formula & space group & functional & result \\
\hline
BiAlScLiO6 & R3, no. 146 & BEEF-vdW & unit cell volume (hexagonal axes, 30 atoms) 341.6 Å³ \\
FeOsO4 (iron osmium oxide) & P2_12_12, no. 18 & r2SCAN+U & unit-cell volume (Z = 2) 126.2 Å³ \\
TlC6OF5 & P-1 & r2SCAN+rVV10 & volume of the conventional unit cell 331.2 Å³; number of formula units Z 2; volume per atom 12.74 Å³ \\
WSn3Te2S2Se4 & Pm, no. 6 & rev-vdW-DF2 & cell volume V (Z = 1) 311.6 Å³ \\
Sr2IrCoSi2 & P-4m2 & hybrid DFT (HSE06) & cell volume 142.5 Å³; number of atoms in the cell 6 \\
Pa2SnS6 & C2/c & r2SCAN+rVV10 & volume of the conventional unit cell (36 atoms) 1016 Å³ \\
GaSe & Fm-3m & PBE+D4 & unit cell volume 160.8 Å³; number of formula units Z 4; volume per atom 20.10 Å³ \\
niobium monoxide (NbO) & Pm-3m, no. 221 & DFT (r2SCAN) & unit cell volume 75.00 Å³; number of formula units Z 3; volume per atom 12.50 Å³ \\